{"formula": "KLi4Br5", "sg": "I-4", "xc": "r²SCAN+rVV10", "conventional cell volume (20 atoms) [Å³]": 555.0, "volume per atom [Å³]": 27.75}
{"formula": "triclinic copper(II) tungstate", "sg": "P-1", "xc": "DFT-r2SCAN", "remark": "not the ground state", "unit-cell volume (Z = 2) [Å³]": 133.5, "volume per atom [Å³]": 11.13}
{"formula": "CaIrGaSn", "sg": "Cmc2_1", "xc": "DFT-r2SCAN", "unit cell volume (16 atoms) [Å³]": 330.2}
{"formula": "W2CoPtSi2", "sg": "R-3m", "xc": "DFT-PBEsol", "cell volume (hexagonal axes) [Å³]": 286.1, "number of atoms in the cell": 18}
{"formula": "Y2ScInN4", "sg": "P4/mmm", "xc": "PET-MAD-S 1.6 (machine-learned potential)", "cell volume V (8 atoms) [Å³]": 107.5}
{"formula": "Mn2CoNi", "sg": "P4/mmm", "xc": "DFT-PBEsol", "volume of the unit cell [Å³]": 46.10, "number of atoms in the cell": 4}
{"formula": "Cs2HfCl6 (cesium hexachlorohafnate)", "sg": "Fm-3m", "xc": "DFT-r2SCAN", "volume of the unit cell (36 atoms) [Å³]": 1144}
{"formula": "NaEuAs2O7", "sg": "C2", "xc": "DFT-r2SCAN", "unit-cell volume (22 atoms) [Å³]": 327.4}